Simulation summary

| Compound | Symmetry | Method | Remark | ΔH_f [eV atom⁻¹] |
|---|---|---|---|---|
| monoclinic Ni3PtSi4 | P21/m, no. 11 | vdW-DF-cx | doubtful: it includes the strain energy of another functional's geometry | -0.55 |